With HSE06, we obtain for Zn9C8H12Cl18 [C2, No. 5] a calculated band gap of 3.39 eV. With HSE06, we obtain for V2MoCr [Cmmm, No. 65] a calculated band gap of 0.00 eV. With HSE06, we obtain for Na2SnGeCl6 [R3, No. 146] a calculated band gap of 4.36 eV. With HSE06, we obtain for CsCuHfTe3 [Cmcm, No. 63] a calculated band gap of 0.38 eV. Calculations on Ta4ReWTiMn [Pmm2, No. 25] with r2SCAN yield a calculated band gap of 0.00 eV. With optB88-vdW, we obtain for AgCu2S2O10 [C2/m] (-2% uniaxial strain along [010]) a calculated band gap of 0.00 eV. With r2SCAN, we obtain for Sr2CN2F2 [P-3m1, No. 164] a calculated band gap of 4.12 eV. With r2SCAN, we obtain for Li2SrBe4O6 [P4/ncc, No. 130] a calculated band gap of 6.15 eV. Calculations on Ca6MnO8 [Fm-3m, No. 225] with r²SCAN+U yield a calculated band gap of 2.63 eV. Calculations on BaSrTi2N4 [P4mm, No. 99] with HSE06 yield a calculated band gap of 1.86 eV. Calculations on paratellurite (TeO2) with r²SCANh yield a calculated band gap of 4.16 eV. Measurements on it find an optical gap of 3.75 eV (α). Calculations on In3SbTe6 [P21/m, No. 11] with HSE06 yield a calculated band gap of 0.37 eV. With HSE06, we obtain for Sr2TeF2 [I4/mmm, No. 139] a calculated band gap of 3.12 eV. Calculations on Au4MoTe4 [P3, No. 143] with r²SCAN+rVV10 yield a calculated band gap of 0.00 eV. With HSE06, we obtain for AgMn(SeO4)2 [C2/m, No. 12] a calculated band gap of 2.06 eV. With GW (G₀W₀@r²SCAN), we obtain for Zn2AlNS2 [Cmc21, No. 36] a calculated band gap of 3.90 eV. Calculations on KY2AgO4 [P-3m1, No. 164] with DD-r²SCANH with spin-orbit coupling yield a calculated band gap of 5.31 eV. Calculations on CrTaTe4 [C2/m, No. 12] with HSE06 yield a calculated band gap of 0.00 eV. With optB88-vdW, we obtain for C4H9Cl2F3O3PSSb [P21/c, No. 14] a calculated band gap of 4.12 eV. Calculations on Nd3Ag4Sn4 [Immm, No. 71] with r2SCAN (remark: 4f levels left out) yield a calculated band gap of 0.00 eV. With r²SCAN+U, we obtain for BaMgVF6 [P-31c, No. 163] a calculated band gap of 2.41 eV. With HSE06, we obtain for CaV2O6 [C2/m, No. 12] a calculated band gap of 4.51 eV. Calculations on LiHf2N3 [Cmcm, No. 63] with HSE06 yield a calculated band gap of 1.54 eV. With r2SCAN, we obtain for MnRuSi2 [P21] a calculated band gap of 0.00 eV.